Task: estimate the HSE06+BSE result for wurtzite beryllium monosulfide (remark: doubtful: the reference from which the result counts may be unsound).
Answer: lowest direct exciton binding energy 0.412 eV

Task: estimate the HSE06+BSE result for RbHI$_{2}$ [C2/c].
Answer: lowest direct exciton binding energy 1.354 eV, spectral position of the lowest-energy bright exciton 3.837 eV and index of refraction n at a wavelength of 589 nm accounting for electron-hole attraction 2.082